DFT results

delafossite copper gallium oxide, +0.75% [112̄0] uniaxial strain | AM05 | electron band mass: 0.44 mₑ
PbFe2O4 (space group P1) | HSEsol | calculated E_g (direct): 4.06 eV | crystal density: 5.55 g/cc | formation energy with respect to competing phases: 67 meV/atom
MoRh₅ (space group P6̄2m) | PET-OMAD-S (machine-learned potential) | minimum optical phonon frequency ω_min at the Γ point (imaginary modes negative): 163.6 cm-1
CaBi₂HfO₆ (space group R3), Tb dopant on a Ca site, in the growth environment that most promotes this defect | r2SCAN with HSE06 band edges | E_form at the VBM (q = +1): -2.08 eV | E_form at the VBM (q = 0): 1.28 eV | E_form at the VBM (q = -1): 4.39 eV
MnPd2Au3 (space group Fddd) | r2SCAN | largest sphere-integrated spin magnetic moment: 4.33 μB
Sc₂Ni₂Pd (space group P4/mbm) | r2SCAN | spectral width of the indefinite-permittivity range: 0.00 eV | mean imaginary dielectric constant ε₂ due to interband transitions at wavelengths of 800 to 2500 nm: 41
Li₂CdSnTe₂Se₂ (space group Fmm2) | PBEsol | Hill shear modulus: 11.29 GPa | polycrystalline Young's modulus (Hill): 30.11 GPa | highest zone-center phonon frequency of the computed cell: 371.7 cm-1 | mixing energy relative to Li₂CdSnTe₄ and Li₂CdSnSe₄ in the I4̄2m structure: 9.504 meV/atom | Poisson's ratio (Voigt–Reuss–Hill average): 0.333 | speed of sound (longitudinal, polycrystalline): 3.068 km/s
ordered BaGa₃.₅Al₀.₅ (space group P4̄m2) | r2SCAN | modulus of elasticity in shear: 36.4 GPa | Young modulus: 89.5 GPa | lateral contraction ratio ν: 0.23 | crystal density: 5.86 g/cc | bulk modulus: 54.7 GPa | universal anisotropic index: 0.17